Simulation summary

Crystal  Space group  Method  Electron effective mass [m₀]
RaAc2PtO5  P4/mbm  r2SCAN  0.76
Cu2CdO3  Pmmn  r2SCAN  2.50
K2Li2NpTe4  C2/m  r²SCAN+rVV10  5.50
Mg3STe2  P3m1  GAM  0.25
Fr2GeS3  C2/m  r²SCAN+rVV10  1.80
C8H4BrN2OTl  P21/c  r²SCAN+rVV10  4.90
Ag2TeI4  I4/m  v2-sregTM  0.68
monoclinic telluric acid (H6TeO6)  -  r²SCAN+rVV10  0.61
Mn3PdO8  R-3m  r²SCAN+U+rVV10  1.10
HgCdSSe  R3m  N12-SX  0.07
CsK2InBr4  P2/m  r²SCAN+rVV10  0.69
C6H8Cl2O4Pb2  P21/c  r²SCAN+rVV10  1.20
K3CdZn2F9  P-3m1  r2SCAN  0.48
C14H32I4P2Se2  P-1  r²SCAN+rVV10  10.00
GaIBr  P1  r²SCAN+rVV10  0.42
ZnIBr2  P1  r²SCAN+rVV10  4.70
RbCuCdSe2  Cmme  r²SCAN+rVV10  0.30
La2NBr2F  Ibam  r2SCAN  0.71
SeOF2  Pca21  r²SCAN+D3(BJ)  0.99
NaYAs2O7  C2  WC  0.52
RbKNaSb  P63mc  HSE06  0.15
Ba2MnBr6  P21/c  r²SCAN+U+rVV10  2.60
AlTaO4  I41md  r2SCAN  1.40
ordered InP0.8Sb0.2  Cm  r²SCAN+D3(BJ)-ATM  0.06